{"compound": "In11Sb3O24", "space_group": "P1", "method": "r2SCAN shifted to the HSE06 gap", "refractive index at long wavelengths": 2.01, "electronic permittivity": 4.02, "refractive index at 589 nm": 2.06, "birefringence at long wavelengths": 0.015, "birefringence at 589 nm": 0.012, "onset of direct absorption at 1 per μm [eV]": 3.15}